Compound	Space group	Functional	Energy at which direct absorption first reaches 1 per micrometre [eV]	Calculated excess of the optical onset over the energy gap [eV]	Energy at which direct absorption first reaches 10 per micrometre [eV]	589 nm absorption coefficient due to k-conserving transitions [per μm]	Ideal solar cell efficiency for a 0.5 μm thick absorber with direct absorption only [%]
Ba₃BPS₇	No. 62	r2SCAN+rVV10 shifted to the HSE06 gap	3.69	0.44	4.41	0.00	0.9